[r²SCAN] Er₆Ag₂In (Immm, no. 71): unit-cell volume = 966.2 Å³, number of atoms in the cell = 36
[r²SCAN] ordered BeGe₀.₅Si₀.₅N₂ (Pmn2₁, no. 31): unit-cell volume (16 atoms) = 140.3 Å³
[GFN1-xTB (tight binding)] SbB₅P₆ (Cm, no. 8): unit-cell volume (24 atoms) = 338.3 Å³
[mBEEF] Nb3Rh (Pm-3n): unit-cell volume (8 atoms) = 133.7 Å³
[GGA-PBE] GeSc₂SeTe₃ (Imm2, no. 44): unit-cell volume = 395.5 Å³, number of formula units Z = 2
[GGA-PBEsol] Co₂Hf₃Ge₄ (C2/m, no. 12): unit-cell volume (Z = 2) = 282.3 Å³, volume per atom = 15.69 Å³
[PET-MAD-S 1.6 (machine-learned potential)] Hf₆ZrTiC₂N₆ (Pm, no. 6): unit-cell volume = 187.2 Å³, number of formula units Z = 1, volume per atom = 11.70 Å³
[r²SCAN] ZnTaN2 (P3m1): unit-cell volume = 884.7 Å³, number of formula units Z = 17